First-principles data

Q: What does HSE06 with r²SCAN's spin-orbit shift give for monolayer MoSeS stacked on monolayer WSSe?
A: The theoretical band gap of WSSe is 1.90 eV and the theoretical band gap of MoSeS is 1.94 eV.

Q: What does HSE06 with r²SCAN's spin-orbit shift give for InOCl on WTeSe?
A: The theoretical band gap of WTeSe is 1.49 eV and the theoretical band gap of InOCl is 4.25 eV.

Task: estimate the HSE06 with r²SCAN's spin-orbit shift result for monolayer InSe stacked on monolayer HfS₂.
Answer: theoretical band gap of HfS₂ 2.007 eV and theoretical band gap of InSe 2.388 eV

Task: estimate the HSE06 with r²SCAN's spin-orbit shift result for monolayer WSSe stacked on monolayer MoTe₂.
Answer: theoretical band gap of MoTe₂ 1.37 eV and theoretical band gap of WSSe 1.90 eV

Q: What does HSE06 with r²SCAN's spin-orbit shift give for MoO3 on MoTe2 (remark: unreliable, as it has next to no gap)?
A: The theoretical band gap of MoTe₂ is 1.37 eV and the theoretical band gap of MoO₃ is 3.04 eV.